According to r²SCAN+rVV10, a-B₀.₇P₀.₃Ox (remark: a learned potential made the glass; this method failed its lab check; its conductivities tend to be low) has a Allen-Feldman thermal conductivity at 300 K of 0.743 W/(m K) and a thermal diffusivity at 300 K of 0.412 mm²/s.

At the r²SCAN+rVV10 level, a-Hf₀.₆La₀.₂₇Si₀.₁₃Ox (remark: a learned potential made the glass; this method failed its lab check; its conductivities tend to be low) shows a Allen-Feldman thermal conductivity at 300 K of 0.727 W/(m K) and a thermal diffusivity at 300 K of 0.317 mm²/s.

According to r²SCAN+rVV10, amorphous Si67Al33 oxynitride with 65% N (remark: a learned potential made the glass; this method failed its lab check; its conductivities tend to be low) has a Allen-Feldman thermal conductivity at 300 K of 1.35 W/(m K) and a thermal diffusivity at 300 K of 0.624 mm²/s.

At the r²SCAN+rVV10 level, a-Ge–As–Te (36 at.% Ge, 18 at.% As and 46 at.% Te) (remark: a learned potential made the glass; this method failed its lab check; its conductivities tend to be low) shows a Allen-Feldman thermal conductivity at 300 K of 0.151 W/(m K) and a thermal diffusivity at 300 K of 0.117 mm²/s.

According to r²SCAN+rVV10, amorphous silicon-carbon-nitrogen (46 at.% Si, 20 at.% C and 34 at.% N, density 2.736 g/cm³) (remark: a learned potential made the glass; the glass is under strong stress; this method failed its lab check; its conductivities tend to be low) has a Allen-Feldman thermal conductivity at 300 K of 1.35 W/(m K) and a thermal diffusivity at 300 K of 0.672 mm²/s.

According to r²SCAN+rVV10, amorphous Ge21Se47S20Te12 (remark: a learned potential made the glass; this method failed its lab check; its conductivities tend to be low) has a Allen-Feldman thermal conductivity at 300 K of 0.129 W/(m K) and a thermal diffusivity at 300 K of 0.102 mm²/s.